Computed values

Cd₃MnBr₈ (R-3m) was studied in r2SCAN+U+rVV10, where its electron density of states mass equals 0.31 m_e, its effective density of conduction states at 300 K equals 4.3e+18 per cm³, its distance to the next conduction band of its spin equals 0.30 eV, its hole mass equals 1.9 m_e, its hole density of states mass equals 2.7 m_e and its effective density of valence states at 300 K equals 1.1e+20 per cm³.
Within DFT (PBEsol), substitutional arsenic on the sulfur site (As_S) in Be₂SSe (P-4m2) (with 6.25% arsenic) is found to have a net spin moment of the cell of 0.997 μB and a largest spin moment on one atom of 0.203 μB.
Within PET-OMat-S (machine-learned potential), V₂Mo₃ (R-3m) is found to have a formation energy of -0.12 eV per atom.
K₂LiSbO₄ (I-4) was studied in HSE06 hybrid DFT, where its computed band gap equals 4.66 eV.
Within HSE06 hybrid DFT, MnTcO₄Br (C2/m) is found to have a computed least direct gap of 2.16 eV.
Zr₆NiP₂ (P-62m) was studied in r2SCAN meta-GGA, where its mean Bader charge (Zr) equals 0.99 e, its mean Bader charge (Ni) equals -2.01 e and its mean Bader charge (P) equals -1.97 e.
PbTa₂O₆ (P-31m) was studied in DFT (PBEsol), where its bulk modulus equals 104 GPa.
Within r2SCAN meta-GGA, kesterite Ag₂ZnSnS₄ is found to have a powder d of 22.9 pm/V, a largest d with pump and harmonic polarised alike of 31.3 pm/V and a Miller ratio of 0.120 pm/V.
Within r2SCAN meta-GGA, CuScOTe (P4/nmm) is found to have an electron Frohlich coupling of 2.12, an electron polaron binding of 64 meV, an electron polaron mass of 3.0 m_e, a hole Frohlich coupling of 1.15, a hole polaron binding of 36 meV and a hole polaron mass of 0.61 m_e.
Within r2SCAN+rVV10, SrMg₂Bi₂ (P-3m1) is found to have a field gradient Vzz (Sr) of -0.43 ×10²¹ V/m², a field gradient's asymmetry (Sr) of 0.00, a quadrupole coupling size (Sr) of 3.14 MHz, a highest NQR line (Sr) of 0.523 MHz, a field gradient Vzz (Mg) of -0.058 ×10²¹ V/m² and a field gradient's asymmetry (Mg) of 0.00.
CrNb₁₅O₁₃ (P4/mmm) was studied in r2SCAN+DMFT at 600 K, where its magnetic ions' share of the states at the poorer edge of the gap by DMFT, taken as 0 if there is no gap or a wide band sets it equals 0.00 %.
TiCoZn (Cmcm) (same cell size and shape as ZrCoZn) was studied in HSE06 hybrid DFT, where its computed band gap equals 0.00 eV.
A sheet of VPtS4 (C2/m) (1 layer) was studied in rVV10, where its cleavage energy equals 0.49 J/m².
Te₅₄Si₂₉In₁₇ glass was studied in r2SCAN meta-GGA (remark: a learned potential made the glass), where its static dielectric constant equals 18.350.
Pt in place of Ti at the interface of C49-TiSi2(010) on Si(001) (1.69×10¹⁴ per cm²) was studied in r2SCAN meta-GGA (remark: another sort of site lies lower; the contact is strongly strained; an idealized interface; this method failed its lab check), where its energy relative to the main interface site (in place of Si, in the interior of Si) equals 1.60 eV, its energy relative to the main interface site (in place of Si, in the first atomic layer of Si) equals -0.41 eV, its energy relative to the main interface site (in place of Ti, in the interface) equals 0.00 eV, its energy relative to the main interface site (in place of Ti, in the second atomic layer of C49-TiSi2) equals 0.22 eV, its energy relative to the main interface site (in place of Ti, in the interior of C49-TiSi2) equals 2.68 eV and its energy relative to the main interface site (in place of Si, in the interior of C49-TiSi2) equals 0.98 eV.
Within GW (G0W0@HSE06), SrCd₂PbTeSe₃ (Pm) is found to have a computed smallest direct gap of 2.474 eV.